Formula	Symmetry	Case	Method	Remark	Average electron transit velocity for the first 50 nm traveled in a 20 kV/cm field [10⁷ cm/s]	Monte Carlo electron mobility along the field [cm2/V·s]
AgMg₂AlTe₄	I4̄2m, #121	bands: hse06, direction: fastest, kelvin: 300, field: 20, length: 50, deformation: 1.7	ensemble Monte Carlo (on r²SCAN's valleys corrected by HSE06, with an input set by hand)	with an input chosen by hand	0.85	690